Simulation summary

With r2SCAN+D3(BJ), we obtain for downeyite (SeO₂) a cell volume of 351.9 Å³ and a number of atoms in the cell of 24.
With DFT (PBEsol), we obtain for NaAgNb₂O₆ (space group R3, #146) a cell volume (hexagonal axes) of 359.6 Å³ and a number of formula units Z of 3.
With r2SCAN+rVV10, we obtain for TbRhO₃ (space group P2₁/m, #11) a cell volume (40 atoms) of 449.2 Å³.
Calculations on HfTaNbC3 (space group P3m1) with DFT (PBEsol) yield a cell volume (6 atoms) of 68.14 Å³.
With vdW-DF3-opt2, we obtain for Bi₂CdPdO₆ (space group R3, #146) a cell volume (hexagonal axes) of 414.9 Å³ and a number of atoms in the cell of 30.
Calculations on La₂CuAsS₅ (space group Cmc2₁, #36) with DFT (r2SCAN) yield a cell volume of 799.2 Å³ and a number of formula units Z of 4.
With DFT (PBE), we obtain for BaSrZrPbO₆ (space group F4̄3m, #216) a cell volume of 625.5 Å³ and a number of formula units Z of 4.
Calculations on RbVFeO₆ (space group Imma, #74) with PET-OMat-S (machine-learned potential) yield a cell volume of 492.8 Å³ and a number of formula units Z of 4.
With PBE+D3(BJ), we obtain for WVS₃Te (space group Pmn2₁, #31) a cell volume (12 atoms) of 224.3 Å³.
With DFT (r2SCAN), we obtain for AlSbO₄ (space group Cmcm, #63) a cell volume of 276.4 Å³, a number of atoms in the cell of 24 and a volume per atom of 11.52 Å³.
Calculations on Mg₂AuCu (space group P4/mmm, #123) with DFT (PBEsol) yield a cell volume (4 atoms) of 64.93 Å³.
With r2SCAN+rVV10, we obtain for 2H-AgGaO₂ (space group P6₃/mmc, #194) a cell volume (8 atoms) of 94.72 Å³ and a volume per atom of 11.84 Å³.